Computed values

CaMn$_{2}$Bi$_{2}$ (P$\bar{3}$m1) | r²SCAN+rVV10 | energy above hull 8 meV/atom | cohesive energy 3.25 eV/atom | density 6.82 g/cm³ | formation energy with spin-orbit coupling -0.378 eV/atom